When Rh2Li2C (P4/mmm, No. 123) is calculated with r2SCAN, the crystal elongation from the Wulff construction is 1, the Wulff shape flatness is 1.77, the average surface energy of the equilibrium crystal shape is 1.40 J/m^2, the energy of formation of a 5 nm nanocrystal is -0.035 eV per atom and the sphericity Ψ of the equilibrium particle shape is 0.90.
We ran r2SCAN on AlInZr (I41/amd, No. 141) and found that its crystal elongation from the Wulff construction is 1, its Wulff shape flatness is 1.35, its average surface energy of the equilibrium crystal shape is 1.312 J/m^2, its energy of formation of a 5 nm nanocrystal is -0.253 eV per atom and its sphericity Ψ of the equilibrium particle shape is 0.92.
When GaNi6Pr12 (Im-3, No. 204) is calculated with r2SCAN, the crystal elongation from the Wulff construction is 1, the Wulff shape flatness is 1, the average surface energy of the equilibrium crystal shape is 0.95 J/m^2, the energy of formation of a 5 nm nanocrystal is -0.034 eV per atom, the sphericity Ψ of the equilibrium particle shape is 0.98 and the area fraction of {100} facets in the Wulff shape is 10.5 %.
When LiPd3H4 (Pm-3m) is calculated with r2SCAN, the crystal elongation from the Wulff construction is 1, the Wulff shape flatness is 1 and the average surface energy of the equilibrium crystal shape is 0.74 J/m^2.
When Y5Ge3 (P63/mcm) is calculated with r2SCAN+rVV10, the crystal elongation from the Wulff construction is 1, the Wulff shape flatness is 1.21, the percentage area of the main crystallographic form in the equilibrium habit is 31 %, the average surface energy of the equilibrium crystal shape is 1.449 J/m^2, the energy of formation of a 5 nm nanocrystal is -0.670 eV per atom and the sphericity Ψ of the equilibrium particle shape is 0.97.
When Hf5ScN4 (C2/m, No. 12) is calculated with r2SCAN+rVV10, the crystal elongation from the Wulff construction is 1, the Wulff shape flatness is 1.03, the percentage area of the main crystallographic form in the equilibrium habit is 55 %, the average surface energy of the equilibrium crystal shape is 2.065 J/m^2, the energy of formation of a 5 nm nanocrystal is -1.406 eV per atom and the sphericity Ψ of the equilibrium particle shape is 0.86.
When PbZnLi6 (R-3m, No. 166) is calculated with r2SCAN+rVV10, the crystal elongation from the Wulff construction is 1, the Wulff shape flatness is 1, the average surface energy of the equilibrium crystal shape is 0.684 J/m^2, the energy of formation of a 5 nm nanocrystal is -0.133 eV per atom and the sphericity Ψ of the equilibrium particle shape is 0.96.
When Sc9Sb3N8 (P3m1, No. 156) is calculated with r2SCAN, the crystal elongation from the Wulff construction is 1 and the percentage area of the main crystallographic form in the equilibrium habit is 95 %.
When Zr3ScN4 (Pm-3m, No. 221) is calculated with r2SCAN, the crystal elongation from the Wulff construction is 1, the Wulff shape flatness is 1, the percentage area of the main crystallographic form in the equilibrium habit is 100 %, the average surface energy of the equilibrium crystal shape is 1.542 J/m^2, the energy of formation of a 5 nm nanocrystal is -1.854 eV per atom and the sphericity Ψ of the equilibrium particle shape is 0.81.
We ran r2SCAN+rVV10 on Bi5Ca8Te (I-4, No. 82) and found that its crystal elongation from the Wulff construction is 1, its Wulff shape flatness is 1.014, its average surface energy of the equilibrium crystal shape is 0.74 J/m^2, its energy of formation of a 5 nm nanocrystal is -1.000 eV per atom and its sphericity Ψ of the equilibrium particle shape is 0.97.
When Ta4Co4Si7 (I4/mmm) is calculated with r2SCAN, the crystal elongation from the Wulff construction is 1, the Wulff shape flatness is 1, the percentage area of the main crystallographic form in the equilibrium habit is 28.5 %, the average surface energy of the equilibrium crystal shape is 2.38 J/m^2, the energy of formation of a 5 nm nanocrystal is -0.348 eV per atom and the sphericity Ψ of the equilibrium particle shape is 0.97.
When copper germanium telluride (Imm2, No. 44) is calculated with r2SCAN+rVV10, the crystal elongation from the Wulff construction is 1.05, the Wulff shape flatness is 1.05, the average surface energy of the equilibrium crystal shape is 0.488 J/m^2, the energy of formation of a 5 nm nanocrystal is 0.005 eV per atom and the sphericity Ψ of the equilibrium particle shape is 0.95.
We ran r2SCAN on Sc4O5 (I4/m, No. 87) and found that its crystal elongation from the Wulff construction is 1, its Wulff shape flatness is 1.03, its percentage area of the main crystallographic form in the equilibrium habit is 39 %, its average surface energy of the equilibrium crystal shape is 1.211 J/m^2, its energy of formation of a 5 nm nanocrystal is -3.367 eV per atom and its sphericity Ψ of the equilibrium particle shape is 0.91.
We ran r2SCAN on Ni4NbZr4P4 (I4/m, No. 87) and found that its crystal elongation from the Wulff construction is 1.08, its Wulff shape flatness is 1, its percentage area of the main crystallographic form in the equilibrium habit is 28 %, its average surface energy of the equilibrium crystal shape is 2.00 J/m^2, its energy of formation of a 5 nm nanocrystal is -0.902 eV per atom and its sphericity Ψ of the equilibrium particle shape is 0.96.